r2SCAN+U predicts that CoCuF6 in P-1 has a site magnetic moment (max.) of 3.08 Bohr magnetons and a μ_0M of 0.25 T. DFT-PBE gives Ba2La3O12Ti3 in P4/mmm a site magnetic moment (max.) of 0.36 Bohr magnetons, a μ_0M of 0.04 T, a Fermi-level spin polarization magnitude of 23 % and a lowest energy among non-FM spin configurations, referenced to FM of 0.0 meV per magnetic atom. r2SCAN+U predicts that CoF4Mn in I41md has a site magnetic moment (max.) of 4.23 Bohr magnetons, a μ_0M of 0.00 T and a lowest energy among non-FM spin configurations, referenced to FM of -20 meV per magnetic atom. DFT-r2SCAN gives Cd2Cr3RhSe8 in C2/c a site magnetic moment (max.) of 2.94 Bohr magnetons, a μ_0M of 0.33 T and a lowest energy among non-FM spin configurations, referenced to FM of 11 meV per magnetic atom.